r2SCAN gives Sr2Zn4Sn3Bi in P-4m2, tetragonal a bulk modulus of 50 GPa.
r2SCAN+rVV10 gives Sr3AgGa in Cmcm a states at the Fermi level of 0.71 per eV per atom.